First-principles data

compound, symmetry, method, result
tetragonal BaRhPF, No. 129, r2SCAN, unit cell volume 156.9 Å³; number of atoms in the cell 8
triclinic Zr5W, No. 2, PET-OMat-S (machine-learned potential), unit-cell volume 131.5 Å³; number of formula units Z 1
tetragonal OsPt4Ni3, No. 139, MACE-MPA-0 (machine-learned potential), cell volume 220.6 Å³; number of formula units Z 2
MgZn2Se3, Cc, HSE06, conventional cell volume (24 atoms) 581.0 Å³; volume per atom 24.21 Å³
ScAlO3 perovskite, Pnma, MS2, unit cell volume (20 atoms) 185.2 Å³
Sc2Mg2Hf, I4/mmm, r2SCAN, volume of the conventional unit cell 231.9 Å³; number of atoms in the cell 10
Hf3Si3N8, R-3m, HSE06, unit cell volume (hexagonal axes) 448.5 Å³; number of atoms in the cell 42; volume per atom 10.68 Å³
RbPbSbBr4Cl2, C2, HSE06, cell volume V 722.5 Å³; number of formula units Z 2
bcc Fe, Im-3m, PBEsol, volume of the conventional unit cell (2 atoms) 21.63 Å³
Sc6Zn6Sn2Si, C2/m, r2SCAN, unit cell volume (30 atoms) 554.8 Å³
tetragonal RuCu8, No. 139, MACE-MPA-0 (machine-learned potential), unit cell volume (Z = 2) 221.6 Å³
tetragonal Y8BiSb5, No. 82, r2SCAN+rVV10, unit cell volume (28 atoms) 783.4 Å³; volume per atom 27.98 Å³